According to r2SCAN+rVV10, C10H12I8N2Te (space group C2/c) has an electron mass (along [101]) of 0.49 m_e, an electron mass (along b) of 0.94 m_e and an electron mass (at 12° from [10−1]) of 26 m_e.